{"formula": "CoPt₅Cu₄", "sg": "P4/mmm, #123", "xc": "MACE-MPA-0 (machine-learned potential)", "unit-cell volume [Å³]": 137.8, "number of formula units Z": 1, "volume per atom [Å³]": 13.78}
{"formula": "Ti₈Rh", "sg": "I4/mmm, #139", "xc": "HSE06", "unit cell volume (18 atoms) [Å³]": 294.7}